| Compound | Space group | Functional | Result |
|---|---|---|---|
| TaCu2 | P6/mmm | r2SCAN | volume of the conventional unit cell (Z = 1) 40.44 Å³; volume per atom 13.48 Å³ |
| LaBa$_{2}$SbO$_{6}$ | R-3, rhombohedral | r2SCAN | volume of the conventional unit cell (hexagonal axes) 485.1 Å³; number of formula units Z 3 |
| GaNiV$_{4}$C$_{2}$ | P-6m2, hexagonal | rSCAN | volume of the conventional unit cell (8 atoms) 90.00 Å³ |
| ZnCd$_{3}$S$_{2}$Te$_{2}$ | P3m1, trigonal | optB88-vdW+U | volume of the conventional unit cell 230.9 Å³; number of formula units Z 1; volume per atom 28.86 Å³ |
| BaRh2Ge2 | Fddd | r2SCAN | volume of the conventional unit cell 873.6 Å³; number of atoms in the cell 40 |
| CoCaSi | P4/nmm, tetragonal | r2SCAN+rVV10 | volume of the conventional unit cell (Z = 2) 112.1 Å³ |
| RbGaMo2O8 | P-3 | r2SCAN | volume of the conventional unit cell (12 atoms) 199.8 Å³; volume per atom 16.65 Å³ |
| CoCr$_{8}$ | I4/mmm, tetragonal | MEAM (force field) | volume of the conventional unit cell 211.4 Å³; number of formula units Z 2; volume per atom 11.74 Å³ |